Calculated properties

compound & space group & system & method & remark & result \\
\hline
B-type Sc$_{2}$O$_{3}$ & C2/m, No. 12 & O interstitial, in the growth that favours it most & r2SCAN with HSE06 band edges & - & defect formation enthalpy with the Fermi energy at midgap 2.00 eV \\
1T-TiSe$_{2}$ & - & - & r2SCAN+rVV10 & - & avg. Bader charge (Ti) 1.71 e; avg. Bader charge (Se) -0.85 e \\
(103) Sc$_{2}$Se$_{3}$ surface & Fddd, No. 70 & Sc$_{2}$Se$_{3}$-terminated, with Sc$_{2}$Se$_{3}$ beneath, from the bulk band edges & r2SCAN & - & surface electron affinity χ 4.49 eV \\
CdAlPTe & R3m, No. 160 & - & SevenNet-l3i5 (machine-learned potential) & - & bulk modulus B 55 GPa \\
SrMg$_{2}$Ag$_{4}$ & I4/mmm, No. 139 & - & r2SCAN & - & (ρλ)_max (worst transport axis) 15.5 ×10⁻¹⁶ Ω m² \\
Al$_{4}$N$_{2}$AsSb & Pmm2, No. 25 & -1% biaxial strain in the (100) plane & r2SCAN-L & - & density of states within about 0.2 eV of the Fermi energy 0.229 states/eV per atom \\
VIr on top of 3C-SiC (001) & - & - & r2SCAN with HSE06 band edges & this method failed its lab check & E$_{c}$ − E$_{F}$ at the interface 0.74 eV; E$_{F}$ − E$_{v}$ at the interface 1.48 eV \\
Ba2Zr7O16 & R-3 & interstitial H & HSE06 & - & trap level E$_{t}$ − E$_{v}$ (1+/1−) 4.00 eV; trap depth E$_{c}$ − E$_{t}$ (1+/1−) 1.43 eV \\
Sr$_{5}$InGe$_{2}$ & I4/mcm, No. 140 & - & r2SCAN & - & zz component of the In electric-field-gradient tensor in its principal axis system -12.7 ×10²¹ V/m²; (V$_{xx}$ − V$_{yy}$)/V$_{zz}$ at the In site 0.00; absolute value of the nuclear quadrupole coupling constant of indium 237 MHz; position of the highest-frequency peak in the indium NQR spectrum 39.5 MHz; zz component of the Ge electric-field-gradient tensor in its principal axis system 10.9 ×10²¹ V/m²; (V$_{xx}$ − V$_{yy}$)/V$_{zz}$ at the Ge site 0.45 \\
wurtzite GaN & P63mc & Cd on Ga's site next to Mg on Ga's site & HSE06 & shallow levels aren't counted & maximum stable defect charge q 0 e; most negative stable charge state -2 e \\
Y3BiO3 & C2/m & - & r2SCAN + SOC & The undoped crystal's own electrons and holes change the coefficient by 10 μV/K or more up to 10¹⁹ per cm³ at 600 K and up to 10¹⁹ at 900 K, and the second set's often at heavier doping and lower temperature too. Those values hang on the gap, and on giving electrons and holes the same relaxation time. r2SCAN usually makes a gap too narrow. HSE06 gives these bands a gap of 0.70 eV & undoped σ/τ along the least conducting axis at 300 K 0.00018 ×10¹⁸ per Ω m s; undoped σ/τ along the least conducting axis at 600 K 0.033 ×10¹⁸ per Ω m s; undoped σ/τ along the least conducting axis at 900 K 0.20 ×10¹⁸ per Ω m s \\
CaBi$_{6}$V$_{4}$O$_{20}$ & P-1, No. 2 & holes in the valence band & r2SCAN + SOC & - & Seebeck coefficient α for a doping density of 1e+18/cm³ at 600 K 722 μV K⁻¹; Seebeck coefficient α for a doping density of 1e+19/cm³ at 600 K 523 μV K⁻¹; Seebeck coefficient α for a doping density of 1e+20/cm³ at 600 K 324 μV K⁻¹; Seebeck coefficient α for a doping density of 1e+21/cm³ at 600 K 119 μV K⁻¹ \\
NaCuPuCl$_{6}$ & P-31c, No. 163 & - & r2SCAN+U+rVV10 & - & saturation magnetisation μ_0M_s 0.21 T \\
Sn$_{3}$PSe$_{2}$ & I4/mmm, No. 139 & - & r2SCAN+rVV10 & - & mean energy of the filled selenium 4p states measured from the Fermi level -3.56 eV \\
Zr2CoRu & P4/mmm & - & r2SCAN & - & mean imaginary part of the interband dielectric function from 800 to 2500 nm 18 \\
Y2IrGa2 & C2/m & - & r2SCAN & - & real part ε$_{1}$ of the complex permittivity for 633 nm light 0.98; imaginary part of the dielectric function at 633 nm 17 \\